Simulation summary

HfP<sub>2</sub>S<sub>2</sub> (#164) by r2SCAN+rVV10 → conventional cell volume (Z = 1) 108.4 Å³
RbLiHfF<sub>6</sub> (#149) by HSE06 hybrid DFT → conventional cell volume 156.5 Å³, number of formula units Z 1
NbRuCuAl (#216) by HSE06 hybrid DFT → conventional cell volume (Z = 4) 229.5 Å³
ZrCoGe (Pnma) by r2SCAN meta-GGA → conventional cell volume (12 atoms) 187.3 Å³